DFT results

## K3Bi2PaO9 [P-3m1]
DFT-r2SCAN results
⟨q_Bader⟩(K): 0.85 e
⟨q_Bader⟩(Bi): 2.65 e
⟨q_Bader⟩(Pa): 2.97 e
⟨q_Bader⟩(O): -1.20 e

## K2AsBr5 [I4mm]
r2SCAN+rVV10 results
⟨q_Bader⟩(K): 0.87 e
⟨q_Bader⟩(As): 1.02 e
⟨q_Bader⟩(Br): -0.55 e